AlOBr (aluminum oxide bromide) in Pmmn / r2SCAN+rVV10 with independent particles and G0W0's gap, at 230 nm / double refraction at 230 nm (if that is longer than the direct-gap wavelength): 0.227 / sub-direct-gap refractive index n(230 nm): 1.93